DFT results

Q: What does HSE give for interstitial Li in amorphous Al3O3N (remark: this method missed its lab check in oxides; a learned potential made the glass; only 2 of 6 sites gave a value)?
A: The 1σ site-to-site variation in the vertical trap level above EV, charge state change 0 to +1 is 0.05 eV.

Q: What does HSE give for As at the Al position in amorphous Al40O60 (remark: this method missed its lab check; a learned potential made the glass; often inside a band)?
A: The 1σ site-to-site variation in the vertical trap level above EV, charge state change 0 to +1 is 0.41 eV.